First-principles data

1. I4/mmm In(001) on P42/mnm MgSb2O6(100): r²SCAN+rVV10 with HSE06 band edges (remark: this method failed a lab check: a barrier's change between two metals on one substrate) barrier height ΦBn 0.0736 eV, barrier height ΦBp 3.20 eV
2. chlorine at an interfacial interstitial position in the TiN(001)/Si(001) contact, sheet concentration of 1.35×10¹⁴ atoms/cm²: r²SCAN (remark: the Fermi level reaches a band edge; a lone dopant may differ; an idealized interface; this method failed its lab check) electron Schottky barrier height 0.78 eV, φB,p 0.00 eV
3. Tl (0001)/diamond-type C (110) interface: r²SCAN+rVV10 with HSE06 band edges barrier height ΦBn 3.95 eV
4. ML GaS contacted by Cu3Au (111): r²SCAN+rVV10 with HSE06 band edges (remark: this method failed a lab check: a barrier's change between two contacts, against spectra) barrier height ΦBn 0.577 eV, barrier height ΦBp 2.70 eV
5. PtSi (100) contact to Mg3Nb6O11 (10-10): r²SCAN+rVV10 with HSE06 band edges (remark: this method failed a lab check: a barrier's change between two metals on one substrate) barrier height ΦBn 0.79 eV, barrier height ΦBp 0.39 eV
6. YGa2 deposited on 3C-SiC (110): r²SCAN with HSE06 band edges (remark: this method failed its lab check) barrier height ΦBn 0.74 eV, barrier height ΦBp 1.48 eV
7. Gd3Si5 on CdTe(110): r²SCAN with HSE06 band edges (remark: this method failed a lab check: a barrier's change between two contacts on one III–V crystal; this method failed a lab check: a barrier's change between two nitrides or other such compounds on Si or Ge; 4f levels left out) barrier height ΦBn 0.00919 eV, barrier height ΦBp 1.23 eV
8. TiH2 (112) contact to Ba2PCl (10-14), fit 2: r²SCAN+rVV10 with HSE06 band edges (remark: this method failed a lab check: a barrier's change between two metals on one substrate) barrier height ΦBn 0.164 eV, barrier height ΦBp 1.65 eV
9. Im-3m Ra(100) on Pca21 ZrO2(100): r²SCAN+rVV10 with HSE06 band edges (remark: this method failed a lab check: a barrier's change between two metals on one substrate) barrier height ΦBn 0.64 eV, barrier height ΦBp 4.86 eV
10. NiGe on ZnO(10-10): r²SCAN with HSE06 band edges (remark: this method failed its lab check) barrier height ΦBn -0.01 eV, barrier height ΦBp 2.51 eV
11. PdCoO2 deposited on Si (001): r²SCAN with HSE06 band edges (remark: this method failed a lab check: a barrier's change between two nitrides or other such compounds on Si or Ge) barrier height ΦBn 0.360 eV, barrier height ΦBp 0.759 eV
12. Cr (110)/corundum-type Al2O3 (01−12) interface: r²SCAN+rVV10 with HSE06 band edges barrier height ΦBn 3.76 eV
13. NbAl3 on AlGaN2(10-10): r²SCAN with HSE06 band edges (remark: this method failed its lab check) barrier height ΦBn 1.73 eV, barrier height ΦBp 2.45 eV
14. LaPd5 on AlGaAs2(110): r²SCAN with HSE06 band edges (remark: this method failed its lab check) barrier height ΦBn 0.99 eV, barrier height ΦBp 0.75 eV
15. Ta2B (101) contact to TiO2 (100) [P42/mnm]: r²SCAN+rVV10 with HSE06 band edges (remark: this method failed a lab check: a barrier's change between two metals on one substrate) barrier height ΦBn 0.454 eV, barrier height ΦBp 2.92 eV
16. GaN covered by a-Al0.9Hf0.1O1.13N0.28: r²SCAN with hybrid band edges (remark: a learned potential made the glass; this method failed a lab check: barrier for electrons) Ec(Al0.9Hf0.1O1.13N0.28) - Ec(GaN) 1.953 eV
17. Y3Ge5 (011) contact to AlGaAs2 (001) [zincblende (100)]: r²SCAN+rVV10 with HSE06 band edges (remark: this method failed a lab check: a barrier's change between two metals on one substrate) barrier height ΦBn 1.27 eV, barrier height ΦBp 0.48 eV
18. Zr2Rh deposited on InGaP2 (001): r²SCAN with HSE06 band edges (remark: this method failed its lab check) barrier height ΦBn 0.72 eV, barrier height ΦBp 1.02 eV
19. P63/mmc Ti2AlC(0001) on Fm-3m GeTe(111): r²SCAN+rVV10 with HSE06 band edges (remark: this method failed a lab check: a barrier's change between two metals on one substrate) barrier height ΦBn 0.01 eV, barrier height ΦBp 0.28 eV
20. Na (100) contact to BaWO4 (001): r²SCAN+rVV10 with HSE06 band edges (remark: this method failed a lab check: a barrier's change between two metals on one substrate) barrier height ΦBn 0.441 eV, barrier height ΦBp 5.77 eV
21. Be (0001)/TiO2-terminated SrTiO3 (001) interface: r²SCAN+rVV10 with HSE06 band edges barrier height ΦBn 0.67 eV
22. K (110) contact to Si (110): r²SCAN+rVV10 with HSE06 band edges (remark: this method failed a lab check: a barrier's change between two metals on one substrate) barrier height ΦBn 0.789 eV, barrier height ΦBp 0.327 eV [observed: K on Si: Schottky barrier for electrons 0.73 eV ((111) face, 80 K, n-type Si, polycrystalline metal, UHV cleaved, C-V)]
23. Ti2AlN (0001) contact to SrTa4O11 (11-20): r²SCAN+rVV10 with HSE06 band edges (remark: this method failed a lab check: a barrier's change between two metals on one substrate) barrier height ΦBn 0.64 eV, barrier height ΦBp 4.27 eV
24. Lu (10-11) contact to MgWO4 (010): r²SCAN+rVV10 with HSE06 band edges (remark: this method failed a lab check: a barrier's change between two metals on one substrate) barrier height ΦBn 0.207 eV, barrier height ΦBp 4.61 eV
25. ML WSe2 contacted by Pd (100): r²SCAN+rVV10 with HSE06 band edges (remark: this method failed a lab check: a barrier's change between two contacts, against spectra) barrier height ΦBn 1.09 eV, barrier height ΦBp 0.660 eV
26. Fm-3m TaN(100) on I41/amd HfSiO4(110): r²SCAN+rVV10 with HSE06 band edges (remark: this method failed a lab check: a barrier's change between two metals on one substrate) barrier height ΦBn 1.50 eV, barrier height ΦBp 5.79 eV
27. Ta (110)/LaScO3 (100) interface: r²SCAN+rVV10 with HSE06 band edges barrier height ΦBn 1.46 eV
28. RhIn deposited on H-terminated diamond (001): r²SCAN with HSE06 band edges (remark: this method failed its lab check) barrier height ΦBn 4.90 eV, barrier height ΦBp 0.40 eV
29. Ti3Pt on 3C-SiC(110): r²SCAN with HSE06 band edges (remark: this method failed its lab check) barrier height ΦBn 0.00 eV, barrier height ΦBp 2.22 eV
30. Er deposited on Si (110): r²SCAN with HSE06 band edges (remark: 4f levels left out) barrier height ΦBn 0.43 eV, barrier height ΦBp 0.69 eV [observed: Er on Si: Schottky barrier for electrons 0.39 eV (n-type Si, contact is silicide formed by reaction of the metal), Schottky barrier for holes 0.68 eV (p-type Si)]
31. TaGe2 deposited on GaAs (110): r²SCAN with HSE06 band edges (remark: this method failed a lab check: a barrier's change between two contacts on one III–V crystal; this method failed a lab check: a barrier's change between two nitrides or other such compounds on Si or Ge) barrier height ΦBn 0.41 eV, barrier height ΦBp 0.82 eV
32. R-3m Y2C(0001) on P63/mmc InSe(0001): r²SCAN+rVV10 with HSE06 band edges (remark: this method failed a lab check: a barrier's change between two metals on one substrate) barrier height ΦBn 0.463 eV, barrier height ΦBp 0.659 eV